* ErPt2Si (Pnma, #62): r2SCAN meta-GGA principal EFG component Vzz at the Si site 1.70 ×10²¹ V/m²
* Ti4RhPd3 (P4/mmm, #123): r2SCAN meta-GGA principal EFG component Vzz at the Rh site 5.93 ×10²¹ V/m², asymmetry parameter of the electric field gradient at Rh 0.00
* Ta2MoPt (P4/mmm, #123): r2SCAN meta-GGA principal EFG component Vzz at the Mo site -5.99 ×10²¹ V/m², asymmetry parameter of the electric field gradient at Mo 0.00
* BaCrThN4 (P21/m, #11): r2SCAN meta-GGA principal EFG component Vzz at the Ba site 6.69 ×10²¹ V/m², asymmetry parameter of the electric field gradient at Ba 0.36, unsigned quadrupole coupling constant (QCC) of Ba 38.2 MHz, highest nuclear quadrupole resonance frequency of barium 19.5 MHz, principal EFG component Vzz at the Cr site -4.29 ×10²¹ V/m², asymmetry parameter of the electric field gradient at Cr 0.01
* Ba2CaZn3F12 (R-3m, #166): r2SCAN meta-GGA principal EFG component Vzz at the Ba site -1.34 ×10²¹ V/m², asymmetry parameter of the electric field gradient at Ba 0.00, unsigned quadrupole coupling constant (QCC) of Ba 7.64 MHz, highest nuclear quadrupole resonance frequency of barium 3.82 MHz, principal EFG component Vzz at the Ca site 4.27 ×10²¹ V/m², asymmetry parameter of the electric field gradient at Ca 0.00
* La4Ru2Sn (Cc, #9): r2SCAN meta-GGA principal EFG component Vzz at the Sn site -12.3 ×10²¹ V/m², asymmetry parameter of the electric field gradient at Sn 0.90
* Hf2Fe2Ir2GaAl (P-4m2): r2SCAN meta-GGA principal EFG component Vzz at the Al site -0.04 ×10²¹ V/m², asymmetry parameter of the electric field gradient at Al 0.00, unsigned quadrupole coupling constant (QCC) of Al 0.142 MHz, highest nuclear quadrupole resonance frequency of aluminum 0.043 MHz
* Cu2InGaSe4 (I-42m, #121): r2SCAN meta-GGA principal EFG component Vzz at the Se site -17.1 ×10²¹ V/m², asymmetry parameter of the electric field gradient at Se 0.66